First-principles data

CrPt (Pmma) by r²SCAN => longest distance from Pt to its first shell of neighbours 2.797 Å